Simulation summary

Be1 Re3 W2 [P63/mmc]; r2SCAN meta-GGA; cell volume V (12 atoms) 172.6 Å³
Mn1 O6 Sb1 Sr2 [I4/m]; HSE06 hybrid DFT; cell volume V (20 atoms) 248.2 Å³
As2 Ca6 Cl3 P1 [C2/m]; r²SCAN+rVV10; cell volume V 618.5 Å³; number of formula units Z 2; volume per atom 25.77 Å³
Al3 Fe1 N4 [P-42m]; r2SCAN meta-GGA; cell volume V (56 atoms) 594.2 Å³; volume per atom 10.61 Å³
Ge1 Hf4 Si1 [I422]; PET-OMat-S (machine-learned potential); cell volume V 229.0 Å³; number of formula units Z 2
Pb1 Te3 [P4/mmm]; r²SCAN+rVV10; cell volume V (Z = 1) 132.4 Å³
B1 Ba1 O3 Rb1 [C2/m]; SevenNet-0 (machine-learned potential); cell volume V 413.1 Å³; number of formula units Z 4; volume per atom 17.21 Å³
Ca1 Cu3 Ge2 O12 V2 [Pn-3]; r2SCAN meta-GGA; cell volume V (Z = 2) 381.2 Å³
Hf2InTe4 [P2/m]; DFT (PBEsol); cell volume V (Z = 1) 222.4 Å³; volume per atom 31.76 Å³
Br1 Cs4 I1 O1 [I4mm]; SevenNet-0 (machine-learned potential); cell volume V (14 atoms) 641.3 Å³; volume per atom 45.81 Å³
Al1 Ga2 La3 O9 [P-3m1]; r2SCAN meta-GGA; cell volume V 170.9 Å³; number of formula units Z 1; volume per atom 11.39 Å³
Pd1 Pt3 Si2 [C222]; HSE06 hybrid DFT; cell volume V (Z = 2) 183.8 Å³; volume per atom 15.32 Å³
Br2 Ca2 Te1 [R3m]; HSE06+D3; cell volume V (hexagonal axes) 928.2 Å³; number of formula units Z 6; volume per atom 30.94 Å³
MgHg4Se2Te3 [I-4m2]; DFT-LDA; cell volume V 605.3 Å³; number of atoms in the cell 20
Li7 S13 Sc3 Zn5 [P3m1]; r2SCAN meta-GGA; cell volume V 504.0 Å³; number of atoms in the cell 28
Ca3GeN [Pm-3m]; PW91; cell volume V 111.8 Å³; number of atoms in the cell 5